VW3O8 in Immm, ε_[001] = -2.4%, uniaxial
functional: DFT-r2SCAN
longest W–X distance (X = first-shell neighbor): 2.074 Å
mean strain normal to the load axis: 0.566 %

WAl2 in Cmcm
functional: DFT-r2SCAN
longest W–X distance (X = first-shell neighbor): 3.123 Å